Simulation summary

When Hg$_{5}$InI (space group Imm2) is calculated with r2SCAN, the DOS at E$_{F}$ with SOC is 0.13 per eV per atom.
We ran r2SCAN+rVV10 on Sr$_{2}$SnBi$_{4}$ (space group P$\bar{4}$m2) and found that its DOS at E$_{F}$ with SOC is 0.38 per eV per atom.
We ran r2SCAN on Hf$_{4}$AuAl$_{3}$ (space group Pmm2) and found that its DOS at E$_{F}$ with SOC is 0.68 per eV per atom.
When Mg$_{2}$IrSn (space group P6$_{3}$/mmc) is calculated with r2SCAN, the DOS at E$_{F}$ with SOC is 0.39 per eV per atom.
When La$_{3}$SbP$_{2}$ (space group Immm) is calculated with r2SCAN+rVV10, the DOS at E$_{F}$ with SOC is 0.07 per eV per atom.
We ran r2SCAN on Hf$_{2}$CS MAX phase (space group P6$_{3}$/mmc) and found that its DOS at E$_{F}$ with SOC is 0.15 per eV per atom and its cohesive energy with SOC is 7.13 eV atom⁻¹.
We ran r2SCAN on RhIr2 (space group P4/mmm) and found that its DOS at E$_{F}$ with SOC is 0.97 per eV per atom and its cohesive energy with SOC is 6.03 eV atom⁻¹.
When Ba$_{2}$Pd$_{6}$BSb (space group R$\bar{3}$m) is calculated with r2SCAN, the DOS at E$_{F}$ with SOC is 0.45 per eV per atom.
We ran r2SCAN on Sc$_{5}$HfAl$_{3}$ (space group P6$_{3}$/mcm) and found that its DOS at E$_{F}$ with SOC is 0.89 per eV per atom and its cohesive energy with SOC is 4.45 eV atom⁻¹.
When CaBi$_{2}$RhO$_{6}$ (space group P2$_{1}$/c) is calculated with r2SCAN, the DOS at E$_{F}$ with SOC is 0.23 per eV per atom.
When NaAmO2 (space group I41/amd) is calculated with r2SCAN, the DOS at E$_{F}$ with SOC is 0.58 per eV per atom.
We ran r2SCAN on FrCm2F8 (space group C2/m) and found that its DOS at E$_{F}$ with SOC is 0.65 per eV per atom.